SnGeSe2 [Pmc21], sheet, 1 layer | rev-vdW-DF2 | cleavage energy E_cl: 0.51 J/m²
ZrHf₂Se₆ [R3̄, No. 148], isolated sheet, 1L | SevenNet-l3i5+D3(BJ) (machine-learned potential) | cleavage energy E_cl: 0.42 J/m²
SnNb2S6 [C2/m], sheet, 1 layer | PBE+D3(BJ) | cleavage energy E_cl: 0.52 J/m²
Bi₂OS₂ [P4/nmm, No. 129], isolated sheet, 2 ML | PET-OMAD-S+D3(BJ) (machine-learned potential) | cleavage energy E_cl: 0.92 J/m²
NbSSe [R3m, No. 160], isolated sheet, 4 ML | PBE+D3(BJ) | cleavage energy E_cl: 0.62 J/m²
2H-vanadium(IV) sulfide [P6₃/mmc, No. 194], isolated sheet, 5 ML | PBE+D3(BJ) | cleavage energy E_cl: 0.58 J/m²
2H-plumbous iodide, isolated sheet, 3 ML | r²SCAN+D3(BJ) | cleavage energy E_cl: 0.17 J/m²
4H-cadmium diiodide, isolated sheet, 2 ML | r²SCAN+D3(BJ) | cleavage energy E_cl: 0.19 J/m²
mackinawite (iron monosulfide) [P4/nmm, No. 129], isolated sheet, 1L | rVV10 | cleavage energy E_cl: 0.47 J/m²
2H-WSSe, isolated sheet, 2 ML | PBE+D3(BJ) | cleavage energy E_cl: 0.64 J/m²
GaInS₂ [R3m, No. 160], isolated sheet, 1L | r²SCAN+D3(BJ) | cleavage energy E_cl: 0.27 J/m²
InSbSe₃ [R3m, No. 160], isolated sheet, 1L | PBE+D3(BJ) | cleavage energy E_cl: 0.40 J/m²
nickel monotelluride (NiTe) [R3̄m, No. 166], isolated sheet, 2 ML | PBE+D3(BJ) | cleavage energy E_cl: 0.86 J/m²
Sn2SSe [Pmc21], sheet, 2 layers | DFT (LDA) | cleavage energy E_cl: 0.47 J/m²
hexagonal GaTe [P63/mmc], sheet, 1 layer | DFT (LDA) | cleavage energy E_cl: 0.15 J/m²
InS [P63/mmc], sheet, 4 layers | vdW-DF-C09 | cleavage energy E_cl: 0.39 J/m²
SnPtS2Se2 [P2/m], sheet, 1 layer | r²SCAN+D3(BJ) | cleavage energy E_cl: 0.34 J/m²
NbMoReS6 [Cm], sheet, 3 layers | PET-MAD-S 1.6+D3(BJ) (machine-learned potential) | cleavage energy E_cl: 0.50 J/m²
ZrHf₂S₆ [P3̄1m, No. 162], isolated sheet, 2 ML | PBE+D3(BJ) | cleavage energy E_cl: 0.42 J/m²
diarsenic tritelluride (As₂Te₃) [C2/m, No. 12], isolated sheet, 3 ML | PBE+D3(BJ) | cleavage energy E_cl: 0.62 J/m²
In₆Te₃Se₂S [Cm, No. 8], isolated sheet, 2 ML | SevenNet-l3i5+D3(BJ) (machine-learned potential) | cleavage energy E_cl: 0.41 J/m²
Bi2Sb2Se3TeS2 [Pm], sheet, 2 layers | PBE+D3(BJ) | cleavage energy E_cl: 0.40 J/m²
MoAsBr [R3m, No. 160], isolated sheet, 1L | PBE+D3(BJ) | cleavage energy E_cl: 0.73 J/m²
monoclinic indium(II) selenide [C2/m, No. 12], isolated sheet, 3 ML | PET-OMat-S+D3(BJ) (machine-learned potential) | cleavage energy E_cl: 0.53 J/m²